Calculated properties

1. PdIn [C2/m]: r2SCAN magnetic moment per formula unit 0.00 μB
2. Mn4Co3Fe [P4/mmm]: r2SCAN (remark: doubtful; another spin order may be lower) net magnetic moment 15.16 μB per formula unit
3. KAgF2 [I41/amd]: r2SCAN+rVV10 magnetic moment per formula unit 0.00 μB
4. Co3NiAl4 [P4/mmm]: r2SCAN net magnetic moment 0.00 μB per formula unit